Simulation summary

| crystal | symmetry | case | functional | remark | result | measured |
|---|---|---|---|---|---|---|
| tetragonal Sr3MgIn2 | P4/mmm | - | r2SCAN | - | average Bader volume per Sr atom 23.0 Å^3; average Bader volume per Mg atom 44.5 Å^3; average Bader volume per In atom 46.7 Å^3 | - |
| C10H14N2O3 | P-1 | - | HSE06 | - | computed band gap 2.88 eV | - |
| monoclinic CaMg(AsO4)F(110) surface | C2/c | O-terminated, with CaAsO beneath, from the bulk band edges | r2SCAN | - | conduction band minimum below the vacuum level 2.69 eV | - |
| Th5Pb4 | P63/mcm | - | r2SCAN | - | elastic constant C11 140 GPa; elastic constant C12 56.2 GPa; elastic constant C13 37.7 GPa; elastic constant C33 143 GPa; elastic constant C44 36.0 GPa | - |
| cubic LaYPd4 | F-43m | - | r2SCAN | - | E_form -0.80 eV atom⁻¹ | - |
| monoclinic Sr2(SeO4)F2 | C2/c | - | r2SCAN with spin–orbit coupling | - | magnitude of the valence-band spin splitting 0.00 meV; k-linear spin-splitting coefficient of the valence band 0.00 eV Å; conduction-band spin splitting 0.00 meV; coefficient α of the linear-in-k spin splitting in the conduction band 0.00 eV Å | - |
| SrSn0.75Hf0.25O3 | I4/mcm | randomly mixed alloy | r2SCAN | The cell didn't keep the structure that is given, since the atoms of one kind of site moved 0.32 Å together, so its values are those of a distorted form | alloy formation energy relative to the end members -9.1 meV per atom; ΔH_mix/[x(1 − x)] -0.243 eV per shared site; ρ_calc 6.69 g/cm³; volume expansion relative to Vegard's rule 0.1 % | - |
| Ga3AsTe2Se | Cm | - | r2SCAN+rVV10 and r2SCAN | - | effective e33 along the optimum direction 0.26 C m⁻²; max. longitudinal piezo coefficient d 3.8 pC/N; largest shear component of the piezoelectric strain tensor 6.0 pC/N; unsigned hydrostatic piezo coefficient dh 3.6 pC/N; maximum g33 over all directions 36.4 mV m/N; largest electromechanical coupling k_t² 0.8 % | - |
| rhombohedral RaSn(BO3)2 | R-3 | - | r2SCAN | - | electron effective mass mn* (density of states) 0.61 m_0; effective density of states in the conduction band at 300 K 1.2e+19 per cm³; energy difference between the first and second conduction bands 2.00 eV; mh* 5.1 m_0; effective hole mass for density of states calculations 13 m_0; VB effective density of states at 300 K 1.2e+21 per cm³ | - |
| orthorhombic NdPS | Pnma | neodymium vacancy defect (Vac_Nd), site 4c at 0.02 0.25 0.15, in the growth that favours it most | r2SCAN with HSE06 band edges | further charges may be stable | formation energy with the Fermi level at midgap 2.79 eV | - |
| CsCl-type TlBr | - | - | PBEsol | - | static εr 50.7 | static permittivity = 29.8 (table mostly at 300 K) |
| hexagonal MgCu3 | P63/mmc | - | r2SCAN | - | reflectivity (450 nm) 65 %; reflectivity (550 nm) 76 %; reflectivity (633 nm) 85 %; reflectivity (650 nm) 87 % | - |
| monoclinic Sc6Ge2AsTe3 | C2/m | - | r2SCAN | - | reflectivity (450 nm) 39 %; reflectivity (550 nm) 38 %; reflectivity (633 nm) 43 %; reflectivity (650 nm) 44 % | - |
| monoclinic CsVP2S7 | C2 | - | r2SCAN | - | shear modulus μ 10.1 GPa; Young's modulus 25.2 GPa; Poisson ratio 0.25; ρ_calc 2.72 g/cm³; bulk modulus (K) 13.0 GPa; elastic anisotropy index Aᵁ 5.3 | - |
| tetragonal YNi4Pd8 | I4/mmm | - | r2SCAN | - | site-projected magnetic moment of Y -0.05 μB; site-projected magnetic moment of Ni 0.98 μB | - |
| tetragonal Na2PdH4 | I4/mmm | at 300 K | r2SCAN | - | a-axis lattice thermal conductivity 4.5 W/(m K); lattice thermal conductivity along the b axis 4.5 W/(m K); lattice thermal conductivity along [001] 3.1 W/(m K) | - |